DFT results

## orthorhombic Ba₄B₂ON₄ [Cmce], point defect V_Ba, 8f position, fractional coordinates 0, 0.19, 0.31, synthesis conditions most favouring the defect
r2SCAN with HSE06 band edges results
ΔHf (EF = E_VBM + Eg/2): 2.22 eV

## ScInSe2 [R3m], Se on In's site, in the growth that favours it most
r2SCAN+rVV10 with HSE06 band edges results
ΔHf (EF = E_VBM + Eg/2): 1.45 eV

## rhombohedral ordered MgTe₀.₂₅Se₀.₇₅ [R3m], point defect Te_Se, 3a site (0, 0, 0.55), most favorable growth conditions for the defect
r2SCAN+rVV10 with HSE06 band edges results
ΔHf (EF = E_VBM + Eg/2): -0.04 eV

## half-Heusler YPdSb, point defect V_Y, Δμ at the growth limit of lowest defect ΔHf
r2SCAN with HSE06 band edges results
ΔHf (EF = E_VBM + Eg/2): 1.33 eV

## cubic indium germanate (In₂Ge₂O₇) [Fd-3m], point defect Mg_In, Δμ at the growth limit of lowest defect ΔHf
r2SCAN with HSE06 band edges results
remark: further charges may be stable
ΔHf (EF = E_VBM + Eg/2): 1.00 eV

## α-strontium phosphate, point defect Liᵢ, Δμ at the growth limit of lowest defect ΔHf
r2SCAN with HSE06 band edges results
remark: further charges may be stable
ΔHf (EF = E_VBM + Eg/2): 1.27 eV

## tetragonal HgP₂ [P4₃2₁2], point defect V_P, 8b site (0.02, 0.02, 0.63), under growth conditions most favorable to the defect
r2SCAN with HSE06 band edges results
remark: further charges may be stable
ΔHf (EF = E_VBM + Eg/2): 1.54 eV

## monoclinic AgMg₂InSe₄ [Cm], point defect Hᵢ, Δμ at the growth limit of lowest defect ΔHf
r2SCAN+rVV10 with HSE06 band edges results
remark: further charges may be stable
ΔHf (EF = E_VBM + Eg/2): 1.26 eV

## tetragonal ordered CdTe₀.₂S₀.₈ [I-4m2], point defect In_Cd, Wyck. 4e, frac. coords 0 0 0.19, defect's lowest-energy growth limit
r2SCAN+rVV10 with HSE06 band edges results
ΔHf (EF = E_VBM + Eg/2): -0.26 eV

## monoclinic RbTaO3 [C2/m], interstitial O, in the growth that favours it most
r2SCAN with HSE06 band edges results
ΔHf (EF = E_VBM + Eg/2): 1.53 eV

## tetragonal Sr₃BN₃ [P4/mmm], point defect Li_Sr, Wyck. 2h, x/a = 0.5, y/b = 0.5, z/c = 0.29, allowed chemical potentials that minimize the defect's E_f
r2SCAN with HSE06 band edges results
remark: further charges may be stable
ΔHf (EF = E_VBM + Eg/2): 1.04 eV

## corundum-type Mg₄Nb₂O₉, point defect Al_Mg, Wyckoff position 4d (1/3, 2/3, 0.31), most favorable growth conditions for the defect
r2SCAN with HSE06 band edges results
remark: further charges may be stable
ΔHf (EF = E_VBM + Eg/2): -0.77 eV